First-principles data

Y-Ir-In compound Y2IrIn [P4/mmm]
functional: r2SCAN meta-GGA
volume of the conventional unit cell (4 atoms): 93.84 Å³
volume per atom: 23.46 Å³